B2 TaRu (Pm-3m)
functional: MACE-MPA-0 (machine-learned potential)
unit cell volume: 31.79 Å³
number of formula units Z: 1
volume per atom: 15.89 Å³

HgCd2BeTe4 (Pmm2)
functional: r2SCAN+rVV10
volume of the conventional unit cell (Z = 1): 249.0 Å³

MoN (P63/mmc)
functional: SevenNet-0 (machine-learned potential)
cell volume: 81.79 Å³
number of atoms in the cell: 8

RbCuF3 (Pm-3m)
functional: PBE
unit cell volume (Z = 1): 70.82 Å³

Cs3YbF6 (Fm-3m)
functional: PBE
volume of the conventional unit cell: 1006 Å³
number of formula units Z: 4
volume per atom: 25.14 Å³

Mn3SeS2 (Immm)
functional: HSE06
volume of the unit cell (12 atoms): 222.2 Å³
volume per atom: 18.52 Å³

RbBiTi2O6 (Imm2)
functional: LDA
cell volume V (20 atoms): 245.0 Å³

Al3NO3 (R-3m)
functional: MACE-MPA-0 (machine-learned potential)
unit cell volume (hexagonal axes): 392.2 Å³
number of formula units Z: 6

BaCuIO6 (P312)
functional: r2SCAN
cell volume V (9 atoms): 133.6 Å³

cubic Cs3Sb
functional: PBE
cell volume (Z = 4): 817.1 Å³

half-Heusler LiAuSb
functional: r2SCAN
conventional cell volume (12 atoms): 258.5 Å³

SnAsO4F (C2/m)
functional: SevenNet-0 (machine-learned potential)
unit cell volume (Z = 4): 420.7 Å³